Simulation summary

Rb$_2$NiO$_2$ (I4/mmm), point defect V$_\text{Ni}$ (q = 0) / r²SCAN+U / change of the net moment by a vacancy: 2 μB
SnGeTe$_3$ (P$\bar{3}$1m), point defect V$_\text{Te}$ (q = 0) / r²SCAN+rVV10 / change of the net moment by a vacancy: 0.00 μB
La$_2$ReO$_5$ (I4/m), point defect V$_\text{La}$ (q = 0) / r2SCAN / change of the net moment by a vacancy: 1 μB
CuCdAlTe$_3$ (Cm), point defect V$_\text{Te}$ (q = 0) / r²SCAN+rVV10 / change of the net moment by a vacancy: 0.00 μB
LaNiP (P6$_3$/mmc), point defect V$_\text{Ni}$ (q = 0) / r2SCAN / change of the net moment by a vacancy: 0.00 μB
Sr$_2$W$_2$N$_5$ (C2/m), point defect V$_\text{N}$ (q = 0) / r2SCAN / change of the net moment by a vacancy: 0.63 μB
CuGePS (R3m), point defect V$_\text{Cu}$ (q = 0) / r2SCAN / change of the net moment by a vacancy: 0.00 μB
chalcopyrite silver gallium telluride, point defect V$_\text{Te}$ (q = 0) / r²SCAN+rVV10 / change of the net moment by a vacancy: 0.00 μB
Mg$_2$VN$_3$ (Cmc2$_1$), point defect Vac$_\text{N}$ (q = 0) / r2SCAN / change of the net moment by a vacancy: 1 μB
Y$_3$RhGa$_3$ (Cmcm), point defect V$_\text{Ga}$ (q = 0) / r2SCAN / change of the net moment by a vacancy: 0.00 μB
Fe6Ga (R-3m), neutral Fe vacancy / r2SCAN / change of the net moment by a vacancy: -1.91 μB
Ba$_3$Sc$_2$Cr$_2$As$_2$O$_5$ (I4/mmm), point defect V$_\text{O}$ (q = 0) / r2SCAN / change of the net moment by a vacancy: 0.04 μB
Ba$_3$Pt$_8$Tl (R3m), point defect V$_\text{Ba}$ (q = 0) / r2SCAN / change of the net moment by a vacancy: 0.00 μB
W$_5$Re$_2$C$_7$ (C2), point defect V$_\text{C}$ (q = 0) / r2SCAN / change of the net moment by a vacancy: 0.00 μB
NbO-type tungsten mononitride, point defect V$_\text{N}$ (q = 0) / r2SCAN / change of the net moment by a vacancy: 0.00 μB
Ti$_8$CN$_2$ (C2/m), point defect V$_\text{Ti}$ (q = 0) / r2SCAN / change of the net moment by a vacancy: 0.00 μB